crystal	symmetry	case	method	remark	result
NaMgCo2F8	Cmmm	-	r²SCAN+U	-	calculated VBM–CBM gap 0.15 eV
CaYCu3	Cmcm	-	DFT (r2SCAN)	-	V$_{zz}$ at the Ca nucleus -0.32 ×10²¹ V/m²; EFG asymmetry parameter η at the Ca site 0.29; magnitude of e²qQ/h at the Ca site 0.319 MHz; highest ν$_{NQR}$(Ca) 0.068 MHz; V$_{zz}$ at the Y nucleus -3.27 ×10²¹ V/m²; EFG asymmetry parameter η at the Y site 0.05
amorphous Si56Al44 oxynitride with 9% N	-	-	r²SCAN with HSE06's shift	a learned potential made the glass	calculated E$_{Tauc}$ 6.021 eV; refractive index n at λ = 633 nm 1.598
rocksalt titanium nitride	Fm-3m, #225	As in dilute solid solution	DFT (r2SCAN)	it replaces N; with a chemical potential of -2.92 eV for the replaced atom	solution energy E$_{sol}$ (elemental solute reference) 3.16 eV
CoNi$_{2}$	P-3m1, #164	(0001) facet, 6.0 Å thick	DFT (r2SCAN)	-	density of states within about 0.2 eV of the Fermi energy 0.881 states/eV per atom; near-E$_{F}$ spin polarization -67.76 %; largest on-site spin moment 1.906 μB
Sc4Co3Ga	P4/mmm	-	DFT (r2SCAN)	-	λ at the reflectance dip 690 nm; dip reflectivity R$_{dip}$ 39 %
Zr$_{4}$Mn$_{3}$Rh	P4/mmm, #123	-	DFT-PBEsol	-	density of states within about 0.4 eV of the Fermi energy 0.950 states/eV per atom; near-E$_{F}$ spin polarization -32.49 %; largest on-site spin moment 1.008 μB
Ca$_{2}$ZrSi$_{4}$O$_{12}$	P2$_{1}$/m, #11	-	DFT (r2SCAN)	-	electron band mass 3.20 m_0
Hf$_{2}$Co$_{3}$Ir	R-3m, #166	-	DFT (r2SCAN)	-	Curie point T$_{c}$ 808 K; molecular-field ordering temperature 1230 K; Curie–Weiss temperature 1230 K; magnon band width 725 meV
C$_{4}$H$_{9}$ClO$_{2}$S	P2$_{1}$/c, #14	-	r²SCAN+rVV10	-	electron effective mass for density of states calculations 4.9 m_0; N$_{C}$ (300 K) 2.7e+20 cm⁻³; energy offset of the second conduction band from the first 0.00 eV; m$_{h}$ 28 m_0; DOS effective mass m*$_{DOS}$ (holes) 21 m_0; N$_{V}$ (300 K) 2.5e+21 cm⁻³
MoSi$_{2}$O$_{6}$	C2/c, #15	-	r²SCAN+U	-	magnetization M 0.22 μB/atom
ordered Cs$_{1.5}$Li$_{1.5}$As	R-3m, #166	-	DFT (LDA)	doubtful: it includes the strain energy of another functional's geometry	formation energy from the elements -0.52 eV/atom
RbK2BiSe3	P213, No. 198	-	r²SCAN+rVV10	-	mean atomic volume 33.9 Å^3/atom
Y$_{12}$Co$_{6}$Al	Im-3, #204	-	DFT (r2SCAN)	-	Curie point T$_{c}$ 233 K; molecular-field ordering temperature 412 K; Curie–Weiss temperature 412 K
SrAuZnSi$_{2}$	I-4m2, #119	(1 0 0) facet, 6.4 Å thick	rev-vdW-DF2	-	density of states within about 0.2 eV of the Fermi energy 0.408 states/eV per atom
Cs$_{2}$LiMnCl$_{6}$	C2/m, #12	-	r²SCAN+SOC	-	local orbital moment on Mn with [−0.72 0 1] as the spin quantisation axis -0.009 μB
luzonite-type Ga$_{0.75}$Al$_{0.25}$As	-	Mn at the Ga position, at the chemical potential limit most favorable to the defect	r²SCAN with HSE06 band edges	-	formation energy at the VBM for charge state +2 1.92 eV; formation energy at the VBM for charge state -2 3.82 eV
LiSn3BiTe5	R3m	-	DFT (r2SCAN)	-	electron band mass 0.23 m_0
Ga$_{2}$Sn$_{3}$	I4/mmm, #139	-	DFT (r2SCAN)	-	electronic density of states N(E$_{F}$) with SO coupling 0.46 per eV per atom
UO$_{2}$(O$_{2}$)·4H$_{2}$O	C2/c, #15	-	r²SCAN+rVV10	-	elastic constant C$_{46}$ -1.5 GPa
Sr$_{3}$VSi$_{2}$O$_{8}$	P-3m1, #164	-	hybrid DFT (HSE06)	-	calculated direct band gap 3.75 eV
YFe$_{4}$Si$_{2}$	Pnnm, #58	-	DFT (r2SCAN)	-	bulk modulus B 135 GPa
YPtAl5	P4/mmm	-	DFT (r2SCAN)	-	plasma frequency 5.16 eV; square root of the mean-square Fermi velocity 8.10 ×10⁵ m/s; ρλ 15.7 ×10⁻¹⁶ Ω m²; ω$_{p}$,min 3.71 eV; ħω_p (max) 5.75 eV; best-axis ρλ 12.9 ×10⁻¹⁶ Ω m²
PtSTe/Mo$_{0.75}$W$_{0.25}$S$_{2}$ heterobilayer	-	-	r²SCAN+rVV10 with HSE06 band edges	-	CBO (PtSTe − Mo$_{0.75}$W$_{0.25}$S$_{2}$) 0.257 eV